DFT results

## ZrP₂O₇ (Pnnm), Sc-for-Zr substitution
HSE06 results
remark: further charges may be stable; The perfect crystal gains by a distortion that a defect or a carrier set off in another calculation, so it is probably unstable at 0 K, and these numbers are for the undistorted form
(0/-) level relative to the valence band maximum: 0.65 eV
(0/-) level's depth below the conduction band minimum: 5.42 eV